[r²SCAN] CuAg₄ (space group C2/m, monoclinic): volume-normalised absorption cross-section of a small spherical particle in water over 400–700 nm = 42 μm²/μm³, volume-normalised absorption cross-section of a small spherical particle in water over 700–1350 nm = 0.49 μm²/μm³
[r²SCAN] Ba3ZnSb2O9 (space group P63/mmc), at 600 K: lattice thermal conductivity = 1.2 W/mK, κ_lat without phonon-isotope scattering = 1.2 W/mK, lattice thermal conductivity including grain-boundary scattering (100 nm grains) = 1.2 W/mK, lattice thermal diffusivity = 0.45 mm²/s, isochoric volumetric heat capacity = 2.71 MJ/(m³ K), anharmonic phonon line width in % of frequency (heat-capacity-weighted average) = 8.0
[r2SCAN+rVV10] In₃ZrF₇ (space group P1, triclinic): energy above the convex hull = 60 meV/atom, energy of cohesion = 4.66 eV/atom, density = 4.90 g/cm³
[HSE12] TiSi2-type TiGe₂, (110) face, 8.6 Å film (remark: doubtful: it includes the strain energy of another functional's geometry): surface energy σ = 1.77 J m-2